Simulation summary

HSE06+BSE predicts that rhombohedral boron nitride (under biaxial strain of -1% in the (0001) plane) has a binding energy of the first direct exciton of 0.851 eV, a lowest bright exciton energy of 5.232 eV and an index of refraction at 589 nm (excitons included) of 2.196. When unstrained BN (cubic (zincblende), F-43m) is measured, the refractive index is 2.117 (at 589 nm, 300 K). When unstrained BN (hBN, P63/mmc) is measured, the exciton binding energy is 149 meV (single crystal, optical absorption and cathodoluminescence). DFT (r2SCAN) predicts that RaTi2Sb2 (I4/mmm) has a net magnetization of 0.0 μB/atom. DFT (r2SCAN) gives TaVC (Pnma, no. 62) a theoretical band gap Eg of 0.0 eV. DFT (r2SCAN) gives Eu₂RhIrSn₄ (Amm2, no. 38) a formation energy per atom of -0.7 eV per atom. r2SCAN+rVV10 predicts that RbAgNb₄P₂S₂₀ (P1, no. 1) has a theoretical direct band gap of 1.65 eV. r2SCAN shifted to the HSE06 gap predicts that Na₁₀YbSn₁₂ (I4̄3m, no. 217) has a long-wavelength refractive index of 3.57, a high-frequency relative permittivity of 12.7, a RI at 589 nm of 4.33, an E_onset (direct absorption, α = 1/μm) of 1.13 eV, a theoretical E_onset − Eg of 0.07 eV and an E_onset (direct absorption, α = 10/μm) of 1.80 eV. DFT (r2SCAN) predicts that AcAu₃Sc₄O₁₂ (Im3̄, no. 204) has a formation energy per atom of -2.5 eV per atom. r2SCAN+rVV10 gives KTl₂RhBr₆ (P2₁/c, no. 14) a principal EFG component Vzz at the Rh site of 0.80 ×10²¹ V/m² and a ηQ(Rh) of 0.81. DFT-PBEsol predicts that NiAgCu₆ (Pmm2, no. 25) has a density of states N(E) averaged over approximately EF ± 0.2 eV of 0.409 states/eV per atom. DFT (r2SCAN) predicts that BaMg₂Tl₂ (I4/mmm, no. 139) has a mean Bader basin volume V_Bader of Ba of 30.9 Å3, a mean Bader basin volume V_Bader of Mg of 10.6 Å3 and a mean Bader basin volume V_Bader of Tl of 49.4 Å3. DFT (r2SCAN) gives Mg₅SSe₄ (I4̄, no. 82) a polycrystalline shear modulus in the Voigt-Reuss-Hill approximation of 18.25 GPa, an E_Hill of 48.98 GPa, a single-crystal elastic constant C11 of 71.36 GPa, a single-crystal elastic constant C12 of 38.87 GPa, a single-crystal elastic constant C13 of 44.99 GPa and a single-crystal elastic constant C33 of 65.19 GPa. rev-vdW-DF2 gives HfTiVTe₆ (P3m1, no. 156) (under biaxial strain of -0.8% in the (0001) plane) a volume of 27 Å³ per atom.